Calculated properties

compound  space group  functional  reflectivity for light of wavelength 450 nm [%]  reflectivity for light of wavelength 550 nm [%]  reflectivity for light of wavelength 633 nm [%]  reflectivity for light of wavelength 650 nm [%]
Ba2AuBi5 intermetallic  I4mm, tetragonal  r²SCAN+rVV10  54  58  63  64
La3Y2 intermetallic  R-3m, rhombohedral  r2SCAN  64  65  64  64